When F-43m AlP(111)A on Fm-3m UN2(111), fit 2 is calculated with r2SCAN+rVV10, the work of separation is 2.18 J/m², the shortest distance across is 1.88 Å and the interface dipole is -0.389 eV.

When Cmcm Pd3Te2(010) on Fm-3m KF(100) is calculated with r2SCAN+rVV10 (remark: this method failed a lab check: work of separation), the work of separation is 0.35 J/m².

When CsN3(100) [I4/mcm] covered by BiVO4(11-1) [C2/c] is calculated with r2SCAN+rVV10, the work of separation is 0.566 J/m², the shortest distance across is 2.58 Å and the interface dipole is 0.444 eV.

When Pnma Sb2S3(100) on Cmc21 ZrGeTe4(010) is calculated with r2SCAN+rVV10, the work of separation is 0.370 J/m², the shortest distance across is 3.51 Å and the interface dipole is 0.189 eV.

When PtGe2(101) [Pnnm] covered by Pt(100) [Fm-3m] is calculated with r2SCAN+rVV10, the work of separation is 3.68 J/m² and the shortest distance across is 2.37 Å.

When RuSi(110) [P213] covered by LaZn(110) [Pm-3m] is calculated with r2SCAN+rVV10 (remark: this method failed a lab check: work of separation), the work of separation is 3.16 J/m².

We ran r2SCAN+rVV10 on Cs2TeCl6(111) [Fm-3m] covered by Sb2Te2Se(0001) [R-3m] and found that its work of separation is 0.20 J/m², its shortest distance across is 3.76 Å and its interface dipole is 0.22 eV.

We ran r2SCAN+rVV10 on Cmcm BaZnOS(011) on P63mc CdSe(11-20) and found that its work of separation is 0.46 J/m², its shortest distance across is 2.25 Å and its interface dipole is -1.25 eV.

When Cd(0001) deposited on C-terminated WC(0001) is calculated with r2SCAN+rVV10, the work of separation is 2.06 J/m², the work of adhesion (at most twice the metal's surface energy) is 0.92 J/m², the contact angle is 0 degrees and the spacing is 2.00 Å.

When Pm-3m ZrRh3(110) on Im-3m W(110) is calculated with r2SCAN+rVV10, the work of separation is 5.27 J/m², the shortest distance across is 2.51 Å and the contact potential is -0.534 eV.

We ran r2SCAN+rVV10 on GeSe(001) [Pnma] covered by BiVO4(010) [C2/c] and found that its work of separation is 0.37 J/m², its shortest distance across is 1.97 Å and its interface dipole is 0.54 eV.

We ran r2SCAN+rVV10 on NiAl(110) deposited on B-terminated TiB2(0001) and found that its work of separation is 3.91 J/m², its work of adhesion (at most twice the metal's surface energy) is 3.91 J/m², its contact angle is 17 degrees and its spacing is 1.83 Å.